Computed values

Rb4CaCd3F12 [Im-3m] was studied in DFT (r2SCAN), where its K0 equals 63 GPa.

FeIn2Se4 [I-4] was studied in r2SCAN+rVV10, where its me* in the ab plane equals 3.0 mₑ and its me* along c equals 1.7 mₑ.

Within DFT (r2SCAN), La₂ReO₅ [I4/m] is found to have a volume per atom of 15.1 A^3/atom.

Within r2SCAN+rVV10, SrGa₂I₆ [R3] is found to have a ΔEf of -1.00 eV atom⁻¹.

LaPd₁₅Bi₄ [P4/mmm] was studied in DFT (r2SCAN), where its Vzz(La) equals 1.64 ×10²¹ V/m², its quadrupole asymmetry parameter for lanthanum equals 0.00, its magnitude of CQ(La) equals 8.18 MHz and its max. NQR freq. (La) equals 1.75 MHz.

Within r2SCAN+rVV10, RbCuHfTeS₂ [Cmcm] is found to have a Vzz(Te) of -4.76 ×10²¹ V/m², a quadrupole asymmetry parameter for tellurium of 0.71, a Vzz(S) of 3.29 ×10²¹ V/m², a quadrupole asymmetry parameter for sulfur of 0.90, a magnitude of CQ(S) of 5.52 MHz and a max. NQR freq. (S) of 3.11 MHz.

Within r2SCAN+U, MnPtSbO₆ [Pc] is found to have a calculated minimum direct band gap of 0.57 eV and a calculated band-gap energy (incl. SOC) of 0.52 eV.

Tl₆CdI₂Br₆ [Fm-3m] was studied in r2SCAN+SOC, where its energy separation between the VBM and the split-off band equals 0.36 eV, its spin-orbit-induced spin splitting in the valence band equals 0.00 meV, its α (VB spin splitting) equals 0.00 eV Å, its conduction-band spin splitting equals 0.00 meV and its conduction-band spin-splitting coefficient α equals 0.00 eV Å.

The point defect Si(Al) in Sr₂AlGeP [P2₁/m] was studied in r2SCAN+rVV10 with HSE06 band edges, where its number of singly occupied orbitals in the +1 charge state equals 0.00 and its number of singly occupied orbitals in the 0 charge state equals 1.

Y₆Rh₂C [P2₁/c] was studied in DFT (r2SCAN), where its K0 equals 65 GPa.

Within DFT (r2SCAN), Sr2Sc2(B2O5)(BO3)2 [P-1] is found to have an elastic tensor component C45 of 1.0 GPa, an elastic tensor component C46 of -5.9 GPa and an elastic tensor component C56 of 32.2 GPa.

Zr₃Zn₂In [P4/mmm] was studied in DFT (r2SCAN), where its ε2 at 3 eV excluding the intraband (Drude) term equals 15 and its ε2 at 5 eV excluding the intraband (Drude) term equals 9.1.